Al3Ge2ZnZr3 in P-62m, No. 189 | r²SCAN | CIELAB lightness 77 | CIELAB a* (+ red, − green) 1 | yellowness (b*) -3 | C*_ab 3